Crystal, Space group, Case, Theory, Remark, Result, expt.
wurtzite SiC, -, -, r2SCAN, -, linear thermal expansion coefficient αa at 300 K 2.3 ppm/°C; αb (300 K) 2.3 ppm/°C; c-axis CTE at 300 K 2.5 ppm/°C, "SiC (4H, P63mc): linear thermal expansion coefficient 4.68 10⁻⁶/K (along c); SiC (6H, P63mc): linear thermal expansion coefficient 4.2 10⁻⁶/K (in the basal plane)"
Ag-Ga compound Ag₂Ga₃, P3̄m1, -, r2SCAN, -, plasma frequency 7.92 eV; rms Fermi velocity ⟨v_F²⟩^(1/2) 11.7 ×10⁵ m/s; figure of merit ρ0λ 9.45 ×10⁻¹⁶ Ω m²; minimum plasma energy ħω_p 7.75 eV; largest intraband plasma frequency 8.25 eV; figure of merit ρλ along the optimal transport axis 8.65 ×10⁻¹⁶ Ω m², -
vanadium zinc gallium carbide (V₄ZnGaC₂), P6̄m2, -, r2SCAN, -, computed bandgap 0.00 eV, -
hafnium rhodium silicide (HfRhSi₂), Pnma, -, r2SCAN, -, 5d orbital population per Hf atom (occupied states) 3.2; centroid of the occupied Hf 5d PDOS (EF = 0) -3.54 eV; 4d orbital population per Rh atom (occupied states) 8.4; centroid of the occupied Rh 4d PDOS (EF = 0) -4.17 eV; 3p orbital population per Si atom (occupied states) 2.8; centroid of the occupied Si 3p PDOS (EF = 0) -5.01 eV, -
Sc-Ni-Zn compound Sc₃Ni₂Zn₃, P6̄2m, -, r2SCAN, -, wavelength at the reflectance minimum 420 nm; R_min at the reflectivity dip 51 %, -
a-Te₆₆Sb₁₄Ge₁₂Ga₈, -, -, r2SCAN+rVV10, a learned potential made the glass; this method failed its lab check; its conductivities tend to be low, Allen-Feldman thermal conductivity at 600 K 0.145 W/m·K, -
SnBa₂SbP, P2₁/m, -, r2SCAN + SOC, -, spin splitting of the valence band 0.00 meV; valence-band spin-splitting strength αv 0.00 eV Å; conduction-band spin splitting 0.00 meV; conduction-band spin-splitting coefficient α 0.00 eV Å, -
strontium hafnium antimonide (SrHfSb₂), R3̄m, 121Sb Mössbauer spectrum, r2SCAN+rVV10, -, Sb isomer shift relative to InSb 1.30 mm/s; electric quadrupole interaction parameter eQV_zz for antimony 1.37 mm/s; electric field gradient Vzz at Sb -3.13 ×10²¹ V/m²; EFG asymmetry parameter η at the Sb site 0.00, -
tetragonal scheelite VBiO₄, -, oxygen self-interstitial (Oᵢ), HSE06, -, (1+/2+) thermodynamic transition level above the valence band edge 0.81 eV; (1+/2+) thermodynamic transition level below the conduction band edge 2.48 eV; (0/1+) thermodynamic transition level above the valence band edge 0.98 eV; (0/1+) thermodynamic transition level below the conduction band edge 2.31 eV; (2-/0) thermodynamic transition level above the valence band edge 1.76 eV; (2-/0) thermodynamic transition level below the conduction band edge 1.53 eV, -
TaIrB3, Cmcm, -, r2SCAN, -, Fermi-level DOS including spin-orbit effects 0.24 per eV per atom; atomisation energy per atom including spin-orbit effects 6.96 eV/atom, -
pyrochlore Gd₂Ti₂O₇(110)/cubic InP(110) stack, -, -, r2SCAN+rVV10, -, interfacial work of separation 0.351 J m⁻²; shortest film–substrate distance 1.65 Å; interface dipole barrier -1.36 eV, -
Cs3RbTl2Br6, C2/m, -, r2SCAN+rVV10, -, electric field gradient Vzz at Rb 1.78 ×10²¹ V/m²; EFG asymmetry parameter η at the Rb site 0.02; magnitude of the Rb quadrupole coupling constant 5.75 MHz; highest-frequency Rb NQR line 2.88 MHz; electric field gradient Vzz at Tl 1.97 ×10²¹ V/m²; EFG asymmetry parameter η at the Tl site 0.03, -